First-principles data

According to DFT (r2SCAN), cobalt silicide (Co3Si8) [Pm-3m] has a cell volume (Z = 1) of 145.4 Å³.
At the r²SCAN+D4 level, lutetium indium oxide (LuInO3) [Pnma] shows a cell volume (Z = 4) of 250.3 Å³ and a volume per atom of 12.51 Å³.
According to DFT-LDA, the Mo-Ag compound MoAg [P-6m2] has a cell volume (Z = 1) of 31.01 Å³.
According to PET-MAD-S 1.6 (machine-learned potential), the Y-Nb-Zn compound Y5NbZn6 [Immm] has a cell volume of 509.8 Å³, a number of atoms in the cell of 24 and a volume per atom of 21.24 Å³.
According to LC-ωPBE+SOC, Li2CaPbBr6 [R3] has a cell volume (hexagonal axes, Z = 3) of 854.2 Å³ and a volume per atom of 28.47 Å³.
According to DFT (r2SCAN), Tl5Gd3O12 [P-3m1] has a cell volume (Z = 1) of 307.0 Å³.
At the DFT (r2SCAN) level, In4AlP4Bi [Imm2] shows a cell volume (Z = 2) of 534.4 Å³.
According to MACE-MPA-0 (machine-learned potential), D024 HfPd3 [P6_3/mmc] has a cell volume of 258.8 Å³ and a number of formula units Z of 4.
At the DFT (PBE) level, titanium orthosilicate [Fmmm] shows a cell volume (48 atoms) of 1030 Å³.
At the r²SCANh level, Ca3Bi2Ge3O12 [Ia-3d] shows a cell volume of 2170 Å³ and a number of atoms in the cell of 160.
According to DFT (r2SCAN), indium aluminum arsenide (In6AlAs7) [I-4m2] has a cell volume (28 atoms) of 773.0 Å³ and a volume per atom of 27.61 Å³.
At the DFT (r2SCAN) level, B2 CoHf [Pm-3m] shows a cell volume of 31.84 Å³ and a number of formula units Z of 1.
At the HISS level, yttrium oxide [C2/m] shows a cell volume (Z = 2) of 133.7 Å³.
According to PBE+D3(BJ), AgGaSSe [P-6m2] has a cell volume of 189.0 Å³, a number of atoms in the cell of 8 and a volume per atom of 23.62 Å³.
According to DFT (PBEsol), potassium yttrium platinum antimonide (KYPt2Sb2) [P6_3/mmc] has a cell volume of 304.6 Å³ and a number of atoms in the cell of 12.
According to DFT (PBEsol), ThRhAl [P-62m] has a cell volume (Z = 3) of 179.9 Å³.
According to DFT (r2SCAN), cobalt aluminum germanide (Co6AlGe) [P4/mmm] has a cell volume (8 atoms) of 90.40 Å³.
According to DFT (PBEsol), the Y-Ni compound YNi3 [R-3m] has a cell volume (hexagonal axes) of 497.1 Å³ and a number of formula units Z of 9.
At the DFT-LDA level, MnCl2 [C2/m] shows a cell volume (Z = 2) of 123.2 Å³.
At the SOGGA level, cadmium zirconate [Pnma] shows a cell volume of 249.4 Å³, a number of formula units Z of 4 and a volume per atom of 12.47 Å³.
At the DFT (PBE) level, titanium nickel phosphide (TiNiP) [Pnma] shows a cell volume (12 atoms) of 149.8 Å³ and a volume per atom of 12.48 Å³.
According to DFT (PBEsol), ZrSiO4 [C2] has a cell volume (24 atoms) of 391.1 Å³.
At the r²SCAN+rVV10 level, TiVInC [P63mc] shows a cell volume of 111.8 Å³, a number of formula units Z of 2 and a volume per atom of 13.97 Å³.
At the DFT (PBEsol) level, In4Ga2NAs5 [C2] shows a cell volume (Z = 2) of 569.8 Å³.